Simulation summary

## triclinic V$_7$SiO$_{20}$ (P-1, No. 2)
r²SCAN+U results
remark: the magnetic order is undecided
magnetic moment per formula unit: 1.00 μB

## cubic MgLi (Fd-3m, No. 227)
r2SCAN results
total spin moment per formula unit: 0.00 μB

## orthorhombic nickel difluoride (Pbcn, No. 60)
r²SCAN+U results
magnetic moment per formula unit: 0.00 μB

## monoclinic NiRhPd$_3$ (Cm, No. 8)
r2SCAN results
remark: another spin order may be lower
total magnetic moment: 3.34 μB per formula unit

## monoclinic CoSr$_2$B$_2$O$_6$ (C2/m, No. 12)
vdW-DF results
remark: other calculations of this phase find no net moment
magnetic moment per formula unit: 3.00 μB

## trigonal Ti$_6$ON$_2$ (P-31m, No. 162)
r2SCAN results
total spin moment: 0.00 μB/formula unit

## BaYO(BO3) (Pmma)
r2SCAN results
total spin moment: 0.00 μB per formula unit

## hexagonal Cr$_2$In$_3$Cl$_9$ (P6$_3$/mmc, No. 194)
r²SCAN+U+rVV10 results
total magnetic moment: 0.00 μB/formula unit

## CrPt6Al (P4/mmm)
OFR2 results
total spin moment: 2.66 μB per formula unit

## tetragonal V$_2$ThCdO$_8$ (I-4m2, No. 119)
r²SCAN+rVV10 results
total magnetic moment: 0.00 μB/formula unit

## rhombohedral Bi$_3$CaO$_6$ (R-3, No. 148)
r2SCAN results
total magnetic moment: 0.00 μB per formula unit

## CoSn4 (Ccce)
r2SCAN results
remark: the magnetic order is undecided
total magnetic moment: 0.00 μB/formula unit

## orthorhombic FeAsO$_3$ (Pnma, No. 62)
HSE06 results
net moment: 0.00 μB/formula unit

## cubic SnCuLi$_2$ (F-43m, No. 216)
r²SCAN+rVV10 results
M$_{tot}$ per f.u.: 0.00 μB

## B2 FeV
PBEsol results
M$_{tot}$ per f.u.: 0.78 μB

## Li3V6O13 (Cm)
r²SCAN+U results
remark: the magnetic order is undecided
total magnetic moment per formula unit: 7.00 μB

## tetragonal Fe$_4$Ga$_4$N (I4/mmm, No. 139)
PBEsol results
remark: another spin order may be lower
total magnetic moment: 2.29 μB per formula unit

## rhombohedral ULiO$_3$ (R-3c, No. 167)
r²SCANh results
remark: another spin order may be lower
magnetic moment per formula unit: 1.0 μB

## rhombohedral manganese(II) orthosilicate (R-3, No. 148)
r2SCAN results
net magnetic moment: 0.00 μB/formula unit

## trigonal AuPtMgGd$_3$ (P3m1, No. 156)
r2SCAN results
magnetic moment: 22.21 μB per formula unit

## orthorhombic YbLiSb (Pnma, No. 62)
r2SCAN results
total magnetic moment: 0.00 μB per formula unit

## trigonal Sc$_6$B (P-31m, No. 162)
r2SCAN results
net moment: 0.00 μB/formula unit

## monoclinic Ru$_{32}$Mg$_{31}$GeP$_{32}$ (Cm, No. 8)
r2SCAN results
total spin moment: 0.00 μB per formula unit

## orthorhombic GaNaBr$_2$F$_2$ (Cmcm, No. 63)
r2SCAN results
total magnetic moment: 0.00 μB/formula unit